Crystal  Space group  Functional  Result
CoRbS2  I-42d  r²SCAN  net magnetic moment per f.u. 0.00 Bohr magnetons
Nb2HfThC4  P2/m  r²SCAN  net moment per formula unit 0.00 μB